Compound	Symmetry	Theory	Result
monoclinic ZrTiSi2O8	Cm	DFT (r2SCAN)	cell parameter a 11.94 Å; b 3.636 Å; unit-cell edge length c 6.891 Å
monoclinic Sr3N2	C2/m	DFT (r2SCAN)	cell parameter a 15.94 Å; b 4.064 Å; unit-cell edge length c 10.08 Å; mass density 4.517 g/cm^3; mean distance to the closest neighbouring atom 2.559 Å; lattice parameter β (conventional cell) 100.6 deg